DFT results

Task: estimate the r2SCAN meta-GGA result for monoclinic CuLi3Np2Se6 (space group C2/m, no. 12).
Answer: magnetic moment 0.00 μB/formula unit

Task: estimate the DFT (PBE) result for orthorhombic O3SmV (space group Pnma, no. 62) (remark: 4f moments left out).
Answer: magnetic moment 0.00 μB/formula unit

Q: What does r2SCAN meta-GGA give for tetragonal Cu3Nd4Sb8 (space group P-42m, no. 111) (remark: 4f moments left out)?
A: The magnetic moment is 0.00 μB/formula unit.

Q: What does r2SCAN meta-GGA give for orthorhombic Au7Ca3Ge2Sn2 (space group Imm2, no. 44)?
A: The magnetic moment is 0.00 μB/formula unit.

Task: estimate the PBEsol+SOC result for trigonal Al2Co3Si (space group P-3m1, no. 164).
Answer: magnetic moment 1.21 μB/formula unit

Q: What does r2SCAN+U+rVV10 give for trigonal NiO6SrTe (space group P312, no. 149)?
A: The magnetic moment is 0.00 μB/formula unit.

Task: estimate the HSE12s result for L12 Ni3Fe (space group Pm-3m).
Answer: magnetic moment 6.2 μB/formula unit

Q: What does r2SCAN meta-GGA give for rhombohedral N4TiZr3 (space group R-3m, no. 166)?
A: The magnetic moment is 0.00 μB/formula unit.

Q: What does r2SCAN+rVV10 give for monoclinic Ag2Cl8NaTh (space group P2/m, no. 10)?
A: The magnetic moment is 0.00 μB/formula unit.

Q: What does HSE06 hybrid DFT give for trigonal As12Ga23Ge2P11 (space group P3m1, no. 156)?
A: The magnetic moment is 0.00 μB/formula unit.

Q: What does r2SCAN+rVV10 give for orthorhombic F6PbSnSr (space group Aem2, no. 39)?
A: The magnetic moment is 0.00 μB/formula unit.

Q: What does r2SCAN meta-GGA give for NiPd2Cu (space group Fm-3m)?
A: The magnetic moment is 1.4 μB/formula unit.

Task: estimate the r2SCAN+rVV10 result for monoclinic F6NaV2 (space group C2/m, no. 12) (remark: the magnetic order is undecided).
Answer: magnetic moment 5.00 μB/formula unit

Task: estimate the r2SCAN meta-GGA result for trigonal CF2Sm2 (space group P-3m1, no. 164) (remark: 4f moments left out).
Answer: magnetic moment 0.00 μB/formula unit

Q: What does r2SCAN+rVV10 give for hexagonal Au5Sr (space group P6/mmm, no. 191)?
A: The magnetic moment is 0.00 μB/formula unit.

Q: What does r2SCAN+rVV10 give for tetragonal Cu3GeTe4 (space group I-42m, no. 121)?
A: The magnetic moment is 0.00 μB/formula unit.

Q: What does rev-vdW-DF2 give for orthorhombic Br3Pr (space group Cmcm, no. 63) (remark: another spin order may be lower)?
A: The magnetic moment is 2.0 μB/formula unit.

Task: estimate the DFT (PBEsol) result for orthorhombic B2CoFe (space group Amm2, no. 38) (remark: other calculations of this phase find no net moment).
Answer: magnetic moment 0.70 μB/formula unit

Task: estimate the r2SCAN+rVV10 result for triclinic As2Fe3O8 (space group P-1, no. 2) (remark: another spin order may be lower).
Answer: magnetic moment 12.00 μB/formula unit

Task: estimate the r2SCAN meta-GGA result for tetragonal Gd2S3 (space group I-42d, no. 122).
Answer: magnetic moment 0.00 μB/formula unit

Q: What does PBE+U give for orthorhombic Fe3Ir4NaO12 (space group Immm, no. 71) (remark: another spin order may be lower)?
A: The magnetic moment is 3.06 μB/formula unit.

Q: What does r2SCAN+rVV10 give for cubic As4Cu3La3 (space group I-43d, no. 220)?
A: The magnetic moment is 0.00 μB/formula unit.

Task: estimate the revTPSS result for orthorhombic F6NO2Pt (space group Cmmm, no. 65).
Answer: magnetic moment 1.00 μB/formula unit

Q: What does DFT (PBE) give for zinc-blende LiI (space group F-43m)?
A: The magnetic moment is 0.00 μB/formula unit.